Simulation summary

With PET-OMAD-S+D3(BJ) (machine-learned potential), we obtain for a sheet of BiSbSeTe2 (R3m) (1 layer) a cleavage energy of 0.7 J/m2.
With r²SCAN, we obtain for Cs2MgHgBr6 (Fm-3m) a volume of 33 Å³/atom.
When TiO2 (anatase, I41/amd) is measured, the thermal conductivity is 5.7 W/(m K) (300 nm polycrystalline sputtered film, through-thickness, electrical conductivity below 3 S/m, pulsed light heating thermoreflectance). Calculations on anatase titanium dioxide (temperature: 300, grain: 20) with Boltzmann equation in r²SCAN yield a mean lattice thermal conductivity at 300 K by the Boltzmann equation in r2SCAN of 10.41 W/(m K), a lattice thermal conductivity in its worst direction at 300 K by the Boltzmann equation in r2SCAN of 7.29 W/(m K), a ratio of the best direction's lattice thermal conductivity to the worst's at 300 K by the Boltzmann equation in r2SCAN of 1.64, a mean width of the phonons, as a share of their frequency, at 300 K by the Boltzmann equation in r2SCAN of 3.8 %, a share of the lattice thermal conductivity that is tunnelling between modes at 300 K by the Boltzmann equation in r2SCAN of 6 % and a lattice thermal conductivity in r2SCAN at 300 K in grains of 20 nm of 5.3 W/(m K).
With r²SCAN, we obtain for LaBiO3 (P21/c) a formation energy of -2.5 eV/atom.
With r²SCAN, we obtain for K2NbO3(OH) (Cm) a formation energy of -2.3 eV/atom.
Calculations on Ba3MnS5 (P63/m) (transition: Néel) with r²SCAN+rVV10 fit to orders, mean field yield a mean-field Néel temperature by the fit to orders of 292 K.
With GGA-PBEsol, we obtain for BaMg2Bi2 (P-3m1) a mean electron effective mass of 0.05 m_e.
Calculations on AgAl3 (Pm-3m) with GGA-PBEsol yield a density of 4.773 g/cm³, a mean distance to the nearest neighbour of 2.853 Å, a lattice constant a of 4.035 Å and a mean distance from the Ag site to its 12 nearest neighbours of 2.853 Å.
Calculations on Sc2InAlN4 (Cmmm) with GGA-PBEsol (remark: doubtful) yield a mean electron effective mass of 0.27 m_e.
Calculations on B2 cobalt aluminide (Pm-3m) with r²SCAN yield an electron-phonon coupling constant λ of 0.056 and an electrons' mean free path at 300 K of 86.05 nm.
Calculations on BeSiN2 (beryllium silicon nitride) (P-4m2) with r²SCAN yield a net magnetic moment of 0.0 μB/atom.
With PET-OMat-S (machine-learned potential), we obtain for gamma-molybdenum monocarbide (P-6m2) (uniaxial strain ∥ [11-20]: +1.5%) an energy relative to the unstrained cell of 3.542 meV/atom and a uniaxial stress, positive in tension of 7.468 GPa.
With PW91, we obtain for layered LiRhO2 (R-3m) (+1.6% uniaxial strain along [11-20]) a lowest optical phonon at the zone centre (negative if imaginary) of 148.0 cm⁻¹.
With r²SCAN, we obtain for RbPdAuCl4 (P21/c) a volume of 28 Å³/atom.
Calculations on Li3BiS3 (P21/m) with r²SCAN+rVV10 yield a formation energy of -1.1 eV/atom.
Calculations on tetragonal Rh2CoSb with r²SCAN yield a bulk modulus of 201 GPa.
With HSE, we obtain for TlBaO2Br (Cmcm) a net magnetic moment of 0.0 μB/atom.
With GGA-PBE, we obtain for LaIr3Si2 (Imma) a density of 12.65 g/cm³, an energy above competing phases of -53 meV/atom, a cohesive energy of 6.84 eV/atom and a states at Fermi level of 0.22 per eV per atom.
With HSE, we obtain for Rb2Be3(CN2)4 (C222) a calculated band gap of 4.8 eV.
With SevenNet-0+D3(BJ) (machine-learned potential), we obtain for rhombohedral Sb2Se3 (R-3m) a lowest optical phonon at the zone centre (negative if imaginary) of 38.84 cm⁻¹.
With LDA+U, we obtain for Sc2Ti2S7 (C2/m) a hole mass (harmonic mean over directions) of 0.508 m_e.
Calculations on CaCu4P2 (R-3m) (compare: structure) with GGA-PBE yield a volume in PBE of 15.06 Å³ per atom and a formation energy in PBE of -0.421 eV per atom.
Calculations on Zr3Hf (Pm-3m) with GGA-PBE yield a density of states within about 0.2 eV of the Fermi level of 1.365 states/eV per atom and a mean Fermi velocity of 4.721 10⁵ m/s.
In the lab, Ba2LaBiO6 (monoclinic double perovskite, C2/m) shows an optical gap of 1.77 eV (powder, diffuse reflectance). Calculations on Ba2LaBiO6 (R-3) with r²SCANh yield a calculated least direct gap of 3.78 eV, a density of 7.05 g/cm³ and an energy above competing phases of -65 meV/atom.